Simulation summary

When a missing arsenic atom in BaMgAsF in P4/nmm (growth conditions giving the lowest defect formation energy) is calculated with r²SCAN with HSE06 band edges (remark: further charges may be stable), the defect formation energy E^f for a mid-gap Fermi level is 0.63 eV.
When ordered Nb0.25Ta0.75 in P4_2/mmc (cell parameters taken from NbW3) is calculated with DFT-PBEsol, the density of electronic states g(E) within roughly 0.2 eV on either side of the Fermi level is 1.147 states/eV per atom.
We ran DFT-r2SCAN on half-Heusler YNiBi in F-43m and found that its rms atomic displacement of yttrium per Cartesian direction at 298 K is 0.076 Å, its rms atomic displacement of nickel per Cartesian direction at 298 K is 0.086 Å and its rms atomic displacement of bismuth per Cartesian direction at 298 K is 0.073 Å.
We ran DFT-r2SCAN on Li6Cd3In in P2_1/m and found that its volume is 18.1 Å³/atom.
We ran DFT-r2SCAN on Y4ScAg in P4/mmm and found that its volume is 28.9 Å³/atom.
When CuMg(SeO3)2 in C2/m is calculated with DFT-r2SCAN, the 46 component of the elastic stiffness tensor in Voigt notation is 13.6 GPa.
When nitrogen at an interstitial site in ordered W0.6875Mo0.3125 in Pm is calculated with DFT-r2SCAN, the binding energy of a single interstitial N atom is -0.95 eV, the V(host + one N atom) − V(host) is 7.4 Å³ and the M_tot(host cell + one N atom) − M_tot(host cell) is 0.00 μB.
When La2NiSi in Amm2 is calculated with DFT-r2SCAN, the ρ_ph(300 K) along the best-conducting direction (r2SCAN, SOC-corrected where applicable) is 195.11 μΩ·cm.